Calculated properties

Compound, Space group, Case, Method, Remark, Result
CuLuBaSe2S, Cmcm, -, r2SCAN, -, mean electron effective mass 0.50 electron masses
CoYO3, Pnma, "Co-site vacancy (VCo), host decomposition products as atomic reservoirs", r2SCAN with HSE06 band edges, further charges may be stable, formation energy with Fermi level in mid gap 3.43 eV
Na3Ac2USe6, C2/m, -, r2SCAN+rVV10, -, volume 28.9 Å³ per atom
Au6La, C2/c, "neutral La-on-Au antisite defect (LaAu) (site 2 of 3), 28-atom simulation cell", PBEsol, -, density of states within about 0.4 eV of the Fermi level 0.384 states/eV per atom